Calculated properties

Compound & Method & Remark & Result \\
\hline
MoO3 (100) (Pnma) grown on LaAlO3 (110) (Pm-3m) & r²SCAN+rVV10 & - & work of separation per unit area 0.405 J m⁻²; d_min (film–substrate) 2.68 Å; interface dipole Δ 0.403 eV \\
Sr4As2O (001) (I4/mmm) grown on Ga2O3 (10-11) (R-3c) & r²SCAN+rVV10 & - & work of separation per unit area 1.66 J m⁻²; d_min (film–substrate) 2.37 Å; interface dipole Δ -1.67 eV \\
MoP (0001) (P-6m2) grown on TiGe2 (001) (Fddd) & r²SCAN+rVV10 & - & work of separation per unit area 4.60 J m⁻²; d_min (film–substrate) 2.45 Å; work function of the film minus that of the substrate 0.05 eV \\
TaN (100) (Fm-3m) grown on CaSc2O4 (001) (Pnma) & r²SCAN+rVV10 & this method failed a lab check: work of separation & work of separation per unit area 2.05 J m⁻² \\
Mo(110) on YAlO3(001) (orthorhombic perovskite structure) & r²SCAN+rVV10 & this method failed a lab check: a work of adhesion's change between two substrates & interface separation energy 1.94 J m⁻²; work of adhesion (capped at twice the metal surface energy) 1.94 J m⁻²; equilibrium contact angle 115 ° \\
CuInSe2 (101) (I-42d) grown on AgScO2 (0001) (R-3m) & r²SCAN+rVV10 & - & work of separation per unit area 1.48 J m⁻²; d_min (film–substrate) 2.10 Å; interface dipole Δ 1.84 eV \\
Pm-3m NdZn(100) on Fm-3m TiN(100) & r²SCAN+rVV10 & - & work of separation per unit area 1.60 J m⁻²; d_min (film–substrate) 2.52 Å; work function of the film minus that of the substrate 0.08 eV \\
TmAu (110) (Pm-3m) grown on TiW (110) (Fd-3m) [bcc (110)] & r²SCAN+rVV10 & - & work of separation per unit area 3.03 J m⁻²; d_min (film–substrate) 2.74 Å; work function of the film minus that of the substrate -1.18 eV \\
CdSiAs2 (110) (I-42d) grown on La2Si2O7 (001) (P21/c) & r²SCAN+rVV10 & - & work of separation per unit area 0.775 J m⁻²; d_min (film–substrate) 1.70 Å; interface dipole Δ 0.673 eV \\
Cu3Au (111) deposited on B-ended NbB2 (0001) & r²SCAN+rVV10 & - & interface separation energy 3.04 J m⁻²; work of adhesion (capped at twice the metal surface energy) 3.04 J m⁻²; equilibrium contact angle 30 °; vertical distance across the interface 1.88 Å \\
TiO (20-1) (C2/m) grown on Cd (10-11) (P63/mmc), fit 3 & r²SCAN+rVV10 & - & work of separation per unit area 1.45 J m⁻²; d_min (film–substrate) 2.75 Å; work function of the film minus that of the substrate -1.19 eV \\
ZnS (110) (F-43m) grown on MgSe2 (110) (Pa-3) & r²SCAN+rVV10 & - & work of separation per unit area 0.62 J m⁻²; d_min (film–substrate) 2.41 Å; interface dipole Δ 0.16 eV \\
CaAg (010) (Cmcm) grown on As2Se3 (010) (P21/c) & r²SCAN+rVV10 & this method failed a lab check: work of separation & work of separation per unit area 1.48 J m⁻² \\
TaIr3 (100) (Pm-3m) grown on Bi (0001) (R-3m) & r²SCAN+rVV10 & - & work of separation per unit area 2.69 J m⁻²; d_min (film–substrate) 2.71 Å; work function of the film minus that of the substrate 0.87 eV \\
Pd3S (001) (Cmcm) grown on BaZrO3 (110) (Pm-3m) & r²SCAN+rVV10 & this method failed a lab check: work of separation & work of separation per unit area 1.11 J m⁻² \\
Pnma SrZrO3(010) on Amm2 BaTiO3(100) & r²SCAN+rVV10 & - & work of separation per unit area 3.10 J m⁻²; d_min (film–substrate) 1.92 Å; interface dipole Δ -2.85 eV \\